Simulation summary

At the r²SCAN with spin–orbit coupling level, holes in As2Ca (#11) (remark: The undoped crystal's own electrons and holes change the coefficient by 10 μV/K or more up to 10¹⁹ per cm³ at 300 K, up to 10¹⁹ at 600 K and up to 10²⁰ at 900 K, and the second set's often at heavier doping and lower temperature too. Those values, of which some even have their sign reversed, hang on the overlap, and on giving electrons and holes the same relaxation time. r2SCAN can close a real gap) shows a Seebeck coefficient at 900 K and a carrier concentration of 1e+18 cm⁻³ of -38 μV K⁻¹, a Seebeck coefficient at 900 K and a carrier concentration of 1e+20 cm⁻³ of 92 μV K⁻¹ and a Seebeck coefficient at 900 K and a carrier concentration of 1e+21 cm⁻³ of 87 μV K⁻¹.

At the r²SCAN with spin–orbit coupling level, holes in CaO6SnTi2 (#38) shows a Seebeck coefficient at 900 K and a carrier concentration of 1e+18 cm⁻³ of 702 μV K⁻¹, a Seebeck coefficient at 900 K and a carrier concentration of 1e+19 cm⁻³ of 504 μV K⁻¹, a Seebeck coefficient at 900 K and a carrier concentration of 1e+20 cm⁻³ of 307 μV K⁻¹ and a Seebeck coefficient at 900 K and a carrier concentration of 1e+21 cm⁻³ of 127 μV K⁻¹.

According to r²SCAN with spin–orbit coupling, holes in ordered Zr0.75Ti0.25S2 (#166) (remark: The undoped crystal's own electrons and holes change the coefficient by 10 μV/K or more up to 10¹⁸ per cm³ at 600 K and up to 10¹⁹ at 900 K, and the second set's often at heavier doping and lower temperature too. Those values hang on the gap, and on giving electrons and holes the same relaxation time. r2SCAN usually makes a gap too narrow. HSE06 gives these bands a gap of 1.28 eV) has a Seebeck coefficient at 900 K and a carrier concentration of 1e+18 cm⁻³ of 161 μV K⁻¹, a Seebeck coefficient at 900 K and a carrier concentration of 1e+19 cm⁻³ of 477 μV K⁻¹, a Seebeck coefficient at 900 K and a carrier concentration of 1e+20 cm⁻³ of 335 μV K⁻¹ and a Seebeck coefficient at 900 K and a carrier concentration of 1e+21 cm⁻³ of 148 μV K⁻¹.

At the HSE06 with spin–orbit coupling level, holes in As4Ba3P2Sr3 (#189) shows a Seebeck coefficient at 900 K and a carrier concentration of 1e+18 cm⁻³ of 321 μV K⁻¹, a Seebeck coefficient at 900 K and a carrier concentration of 1e+19 cm⁻³ of 430 μV K⁻¹, a Seebeck coefficient at 900 K and a carrier concentration of 1e+20 cm⁻³ of 247 μV K⁻¹ and a Seebeck coefficient at 900 K and a carrier concentration of 1e+21 cm⁻³ of 96 μV K⁻¹.

At the HSE06 with spin–orbit coupling level, electrons in Ru2ZrSi (Fm-3m) shows a Seebeck coefficient at 900 K and a carrier concentration of 1e+18 cm⁻³ of -63 μV K⁻¹, a Seebeck coefficient at 900 K and a carrier concentration of 1e+19 cm⁻³ of -582 μV K⁻¹, a Seebeck coefficient at 900 K and a carrier concentration of 1e+20 cm⁻³ of -409 μV K⁻¹ and a Seebeck coefficient at 900 K and a carrier concentration of 1e+21 cm⁻³ of -215 μV K⁻¹.

According to r²SCAN with spin–orbit coupling, electrons in B12ClCs3H12 (#166) has a Seebeck coefficient at 900 K and a carrier concentration of 1e+18 cm⁻³ of -579 μV K⁻¹, a Seebeck coefficient at 900 K and a carrier concentration of 1e+19 cm⁻³ of -384 μV K⁻¹, a Seebeck coefficient at 900 K and a carrier concentration of 1e+20 cm⁻³ of -208 μV K⁻¹ and a Seebeck coefficient at 900 K and a carrier concentration of 1e+21 cm⁻³ of -86 μV K⁻¹.

At the HSE06 with spin–orbit coupling level, electrons in cadmium germanium nitride (#33) shows a Seebeck coefficient at 900 K and a carrier concentration of 1e+18 cm⁻³ of -423 μV K⁻¹, a Seebeck coefficient at 900 K and a carrier concentration of 1e+19 cm⁻³ of -232 μV K⁻¹ and a Seebeck coefficient at 900 K and a carrier concentration of 1e+20 cm⁻³ of -83 μV K⁻¹.

According to HSE06 with spin–orbit coupling, electrons in CaAg2Te2 (P-3m1) has a Seebeck coefficient at 900 K and a carrier concentration of 1e+18 cm⁻³ of -405 μV K⁻¹, a Seebeck coefficient at 900 K and a carrier concentration of 1e+19 cm⁻³ of -217 μV K⁻¹ and a Seebeck coefficient at 900 K and a carrier concentration of 1e+20 cm⁻³ of -86 μV K⁻¹.

At the r²SCAN with spin–orbit coupling level, holes in CaBi2Te4 (R-3m) (remark: The undoped crystal's own electrons and holes change the coefficient by 10 μV/K or more up to 10¹⁸ per cm³ at 300 K, up to 10¹⁹ at 600 K and up to 10²⁰ at 900 K, and the second set's often at heavier doping and lower temperature too. Those values, of which some even have their sign reversed, hang on the gap, and on giving electrons and holes the same relaxation time. r2SCAN usually makes a gap too narrow. HSE06 gives these bands a gap of 0.16 eV) shows a Seebeck coefficient at 900 K and a carrier concentration of 1e+18 cm⁻³ of -47 μV K⁻¹, a Seebeck coefficient at 900 K and a carrier concentration of 1e+20 cm⁻³ of 144 μV K⁻¹ and a Seebeck coefficient at 900 K and a carrier concentration of 1e+21 cm⁻³ of 75 μV K⁻¹.

At the HSE06 with spin–orbit coupling level, electrons in Ca2N2Zn (#139) shows a Seebeck coefficient at 900 K and a carrier concentration of 1e+18 cm⁻³ of -759 μV K⁻¹, a Seebeck coefficient at 900 K and a carrier concentration of 1e+19 cm⁻³ of -561 μV K⁻¹, a Seebeck coefficient at 900 K and a carrier concentration of 1e+20 cm⁻³ of -362 μV K⁻¹ and a Seebeck coefficient at 900 K and a carrier concentration of 1e+21 cm⁻³ of -167 μV K⁻¹.

At the r²SCAN with spin–orbit coupling level, electrons in As2CuGa3Te2 (#115) (remark: The undoped crystal's own electrons and holes change the coefficient by 10 μV/K or more up to 10¹⁸ per cm³ at 600 K and up to 10¹⁹ at 900 K, and the second set's often at heavier doping and lower temperature too. Those values hang on the gap, and on giving electrons and holes the same relaxation time. r2SCAN usually makes a gap too narrow. HSE06 gives these bands a gap of 0.80 eV) shows a Seebeck coefficient at 900 K and a carrier concentration of 1e+18 cm⁻³ of -193 μV K⁻¹, a Seebeck coefficient at 900 K and a carrier concentration of 1e+19 cm⁻³ of -260 μV K⁻¹ and a Seebeck coefficient at 900 K and a carrier concentration of 1e+20 cm⁻³ of -160 μV K⁻¹.

At the r²SCAN with spin–orbit coupling level, electrons in KAg2PS4 (I-42m) shows a Seebeck coefficient at 900 K and a carrier concentration of 1e+18 cm⁻³ of -475 μV K⁻¹, a Seebeck coefficient at 900 K and a carrier concentration of 1e+19 cm⁻³ of -282 μV K⁻¹ and a Seebeck coefficient at 900 K and a carrier concentration of 1e+20 cm⁻³ of -126 μV K⁻¹.

At the HSE06 with spin–orbit coupling level, holes in NbO8RhSr4 (#65) shows a Seebeck coefficient at 900 K and a carrier concentration of 1e+18 cm⁻³ of 778 μV K⁻¹, a Seebeck coefficient at 900 K and a carrier concentration of 1e+19 cm⁻³ of 579 μV K⁻¹, a Seebeck coefficient at 900 K and a carrier concentration of 1e+20 cm⁻³ of 381 μV K⁻¹ and a Seebeck coefficient at 900 K and a carrier concentration of 1e+21 cm⁻³ of 185 μV K⁻¹.

According to r²SCAN with spin–orbit coupling, holes in SnYZn (#194) (remark: The undoped crystal's own electrons and holes change the coefficient by 10 μV/K or more up to 10²¹ per cm³ at 300 K, up to 10²¹ at 600 K and up to 10²¹ at 900 K, and the second set's often at heavier doping and lower temperature too. Those values, of which some even have their sign reversed, hang on the overlap, and on giving electrons and holes the same relaxation time. r2SCAN can close a real gap. HSE06 gives these bands no gap) has a Seebeck coefficient at 900 K and a carrier concentration of 1e+18 cm⁻³ of -27 μV K⁻¹, a Seebeck coefficient at 900 K and a carrier concentration of 1e+19 cm⁻³ of -27 μV K⁻¹, a Seebeck coefficient at 900 K and a carrier concentration of 1e+20 cm⁻³ of -26 μV K⁻¹ and a Seebeck coefficient at 900 K and a carrier concentration of 1e+21 cm⁻³ of -9 μV K⁻¹.

According to HSE06 with spin–orbit coupling, electrons in cubic ruthenium diselenide has a Seebeck coefficient at 900 K and a carrier concentration of 1e+18 cm⁻³ of -496 μV K⁻¹, a Seebeck coefficient at 900 K and a carrier concentration of 1e+19 cm⁻³ of -304 μV K⁻¹ and a Seebeck coefficient at 900 K and a carrier concentration of 1e+20 cm⁻³ of -130 μV K⁻¹.

According to HSE06 with spin–orbit coupling, holes in ReO2F3 (P21/c) (remark: The holes are so heavy that they may hop rather than move in bands, which the calculation assumes) has a Seebeck coefficient at 900 K and a carrier concentration of 1e+18 cm⁻³ of 885 μV K⁻¹, a Seebeck coefficient at 900 K and a carrier concentration of 1e+19 cm⁻³ of 687 μV K⁻¹, a Seebeck coefficient at 900 K and a carrier concentration of 1e+20 cm⁻³ of 488 μV K⁻¹ and a Seebeck coefficient at 900 K and a carrier concentration of 1e+21 cm⁻³ of 288 μV K⁻¹.